Calculated properties

Within revPBE+D3, K₃B₆O₁₀Br (No. 160) is found to have a unit cell volume (hexagonal axes) of 798.0 Å³ and a number of atoms in the cell of 60. 3R-WS2 (R3m) was studied in LDA, where its cell volume (hexagonal axes) equals 154.0 Å³, its number of formula units Z equals 3 and its volume per atom equals 17.11 Å³. Within PBEsol, Os₂Be₃Si (No. 5) is found to have a unit-cell volume (12 atoms) of 128.9 Å³. RbSc3Ti3N7 (R3m) was studied in r²SCAN, where its unit cell volume (hexagonal axes) equals 481.7 Å³ and its number of formula units Z equals 3. Within r²SCAN, HfCu₉In₂ (No. 166) is found to have a volume of the conventional unit cell (hexagonal axes, 36 atoms) of 501.1 Å³. Within vdW-DF-C09, NiTi2Te4 (C2/m) is found to have a unit-cell volume (Z = 2) of 315.1 Å³. Hf₂ZrSi₂ (No. 127) was studied in r²SCAN, where its unit cell volume (Z = 2) equals 181.9 Å³ and its volume per atom equals 18.19 Å³. Within r²SCAN, CdSiSe₂S (No. 20) is found to have a cell volume (Z = 4) of 532.4 Å³. Within r²SCAN+D3(BJ)+SOC, Ga₃Al₂As₅ (No. 119) is found to have a volume of the conventional unit cell (20 atoms) of 449.8 Å³. Within r²SCAN+U, LiCrMo₂O₈ (No. 2) is found to have a cell volume V of 312.0 Å³, a number of atoms in the cell of 24 and a volume per atom of 13.00 Å³. CuAl₃ (No. 123) was studied in PBEsol, where its unit-cell volume (Z = 1) equals 58.77 Å³. Within PET-OMat-S (machine-learned potential), SrAg₄Ge₂ (No. 65) is found to have a cell volume of 293.7 Å³ and a number of formula units Z of 2. Within LDA, MoTaS₂Se₂ (No. 156) is found to have a cell volume V (Z = 1) of 112.9 Å³. Within r²SCAN, Pd₂SnSi (No. 31) is found to have a cell volume V of 136.3 Å³ and a number of formula units Z of 2. Within PET-OMat-S (machine-learned potential), RuRhAl (No. 107) is found to have a unit cell volume of 82.84 Å³ and a number of formula units Z of 2. Within r²SCAN+rVV10, BeCN2 (Cm) is found to have a cell volume V of 288.3 Å³ and a number of formula units Z of 8. Hf₂Br₃Cl₃ (No. 8) was studied in PBE+D3(BJ), where its volume of the unit cell equals 419.6 Å³ and its number of atoms in the cell equals 16. Ba2NiSi2 (Cmcm) was studied in r²SCAN, where its unit cell volume (Z = 4) equals 531.8 Å³. Within CAM-B3LYP, In₂ScAlAs₄ (No. 160) is found to have a cell volume V (hexagonal axes) of 647.3 Å³ and a number of atoms in the cell of 24. MnCoNi4 (Pmmm) was studied in MEAM (force field), where its volume of the conventional unit cell (Z = 1) equals 67.33 Å³. CaAc2O4 (I4/mmm) was studied in SevenNet-0 (machine-learned potential), where its volume of the conventional unit cell equals 242.9 Å³ and its number of formula units Z equals 2. Within r²SCAN, Ga₅N₂P₂As (No. 22) is found to have a volume of the unit cell (40 atoms) of 666.1 Å³. Within r²SCAN, orthorhombic BeSiN₂ is found to have a cell volume (Z = 4) of 133.4 Å³. Within PET-OMat-S (machine-learned potential), Hf₃Ni₂Si₃Ge (No. 8) is found to have a unit cell volume of 276.5 Å³ and a number of atoms in the cell of 18. SiSn (P63mc) was studied in PBEsol, where its unit-cell volume equals 107.7 Å³ and its number of atoms in the cell equals 4. Within rev-vdW-DF2, GeSb2SeTe3 (R3m) is found to have a unit-cell volume (hexagonal axes, Z = 3) of 627.9 Å³ and a volume per atom of 29.90 Å³. Cu (No. 139) was studied in LDA, where its unit cell volume (2 atoms) equals 22.00 Å³ and its volume per atom equals 11.00 Å³. Cr6CoAl (P4/mmm) was studied in SevenNet-l3i5 (machine-learned potential), where its unit cell volume equals 97.90 Å³ and its number of formula units Z equals 1. Within GFN1-xTB (tight binding), W₃TaS₈ (No. 187) is found to have a unit cell volume of 203.9 Å³ and a number of formula units Z of 1. InVS2Se2 (P3m1) was studied in PBE+D3(BJ), where its volume of the conventional unit cell equals 122.8 Å³ and its number of atoms in the cell equals 6. Al₆P₂As₃Sb (No. 115) was studied in HSE06, where its unit cell volume (Z = 1) equals 276.6 Å³ and its volume per atom equals 23.05 Å³. Within r²SCAN, CuAu₇ (No. 146) is found to have a unit-cell volume (hexagonal axes, 24 atoms) of 412.6 Å³.